Within PBEsol, cubic TiMnCoGa intermetallic (F-43m, cubic) is found to have a magnetic moment of 0.94 μB per formula unit.